Simulation summary

PET-MAD-S 1.6 (machine-learned potential) gives In<sub>2</sub>S<sub>2</sub>Se (I4<sub>1</sub>md) a lowest optical phonon at the zone centre (negative if imaginary) of 35.99 cm⁻¹, a mean lattice thermal conductivity at 300 K of 1.236 W/(m K), a lattice thermal conductivity across the c axis at 300 K of 1.260 W/(m K), a lattice thermal conductivity along the c axis at 300 K of 1.188 W/(m K) and a mean lattice thermal conductivity at 300 K with a single isotope of each element of 1.241 W/(m K).

r2SCAN predicts that AlCaMgZn (F-43m) (at 6 GPa) has a lowest optical phonon at the zone centre (negative if imaginary) of 138.5 cm⁻¹.

HSE06 predicts that Ba2RuTlO6 (Fm-3m) (on the lattice of Ba2RuAlO6) has a lowest optical phonon at the zone centre (negative if imaginary) of -114.2 cm⁻¹.

r2SCAN gives HgMg<sub>2</sub>Se<sub>4</sub>Zn (I-42m) a lowest optical phonon at the zone centre (negative if imaginary) of 40.66 cm⁻¹.

HISS gives VPd2Pt (P4/mmm) a lowest optical phonon at the zone centre (negative if imaginary) of 126.2 cm⁻¹.

MACE-MPA-0 (machine-learned potential) predicts that Cu<sub>3</sub>Pd<sub>2</sub> (C2/m) has a lowest optical phonon at the zone centre (negative if imaginary) of 119.1 cm⁻¹.

HSE06 predicts that LiMg<sub>2</sub>Zr<sub>2</sub> (I4/mmm) (remark: doubtful: it relaxed to a cell whose proportions differ from the given one's by over 8%) has a lowest optical phonon at the zone centre (negative if imaginary) of 94.11 cm⁻¹.

r2SCAN predicts that rutile GeO<sub>2</sub> (P4<sub>2</sub>/mnm) (+2.25% shear strain between [001] and [110]) has a lowest optical phonon at the zone centre (negative if imaginary) of 166.7 cm⁻¹.

PBEsol predicts that Al<sub>2</sub>CuGaLa (I4mm) (-1.5% biaxial strain in the (001) plane) has a lowest optical phonon at the zone centre (negative if imaginary) of 112.2 cm⁻¹.

HSE06 predicts that Cu<sub>3</sub>Ir<sub>2</sub>Pt (P-6m2) (+2.25% biaxial strain in the (0001) plane, other dimensions held) has a lowest optical phonon at the zone centre (negative if imaginary) of 37.53 cm⁻¹.

PBEsol gives Al<sub>2</sub>GaP<sub>3</sub> (P3m1) (at 1 GPa) a lowest optical phonon at the zone centre (negative if imaginary) of 78.74 cm⁻¹, a mean lattice thermal conductivity at 300 K of 45.76 W/(m K), a lattice thermal conductivity across the c axis at 300 K of 51.42 W/(m K), a lattice thermal conductivity along the c axis at 300 K of 34.42 W/(m K) and a mean lattice thermal conductivity at 300 K with a single isotope of each element of 46.84 W/(m K).

PET-OMat-S (machine-learned potential) gives Ru2Co3PtAl6 (P4/mmm) a lowest optical phonon at the zone centre (negative if imaginary) of 62.15 cm⁻¹.

r2SCAN+D4 gives AgF<sub>2</sub>Na (P6<sub>3</sub>/mmc) a lowest optical phonon at the zone centre (negative if imaginary) of 51.88 cm⁻¹, a mean electronic relative permittivity of 2.693, a long-wavelength refractive index (mean over directions) of 1.641 and a birefringence (extraordinary less ordinary index) of -0.079.

PBEsol predicts that AgCu2Pt (Ama2) has a lowest optical phonon at the zone centre (negative if imaginary) of 48.87 cm⁻¹, an electron-phonon coupling constant λ of 0.132 and an electrons' mean free path at 300 K of 27.65 nm.

PET-OMat-S (machine-learned potential) gives CoPS (Pmn2<sub>1</sub>) a lowest optical phonon at the zone centre (negative if imaginary) of 189.9 cm⁻¹.

CHGNet 0.3.0 (machine-learned potential) gives AsNb (I4<sub>1</sub>md) (+2% biaxial strain in the (110) plane) a lowest optical phonon at the zone centre (negative if imaginary) of 79.17 cm⁻¹.

rVV10 predicts that S<sub>6</sub>SnTiZr (P3m1) (+2% uniaxial strain along [11-20], other dimensions held) has a lowest optical phonon at the zone centre (negative if imaginary) of -93.54 cm⁻¹.

HSE12s predicts that Ca<sub>4</sub>Ga<sub>6</sub>O<sub>13</sub> (I-43m) (on the lattice of Ca4Al6O13) has a lowest optical phonon at the zone centre (negative if imaginary) of -52.67 cm⁻¹.

HSE06 gives BrCl<sub>2</sub>Cs<sub>2</sub>Cu<sub>2</sub>I (Amm2) a lowest optical phonon at the zone centre (negative if imaginary) of 36.59 cm⁻¹.

r2SCAN predicts that As<sub>2</sub>CdSn<sub>2</sub> (R-3m) (+4.5% shear strain between [11-20] and [1-100]) has a lowest optical phonon at the zone centre (negative if imaginary) of 56.54 cm⁻¹.

HSE06 predicts that AuHfLu<sub>2</sub> (P4/mmm) has a lowest optical phonon at the zone centre (negative if imaginary) of 72.40 cm⁻¹.

PBEsol predicts that AlCo<sub>2</sub>Ge<sub>2</sub> (P-3m1) has a lowest optical phonon at the zone centre (negative if imaginary) of 151.4 cm⁻¹.

r2SCAN predicts that Ba<sub>3</sub>BeN<sub>2</sub>Se (P4/mmm) has a lowest optical phonon at the zone centre (negative if imaginary) of -124.2 cm⁻¹.

PBEsol predicts that Sn4PbSe5 (I4/m) (at 2 GPa) has a lowest optical phonon at the zone centre (negative if imaginary) of 43.23 cm⁻¹.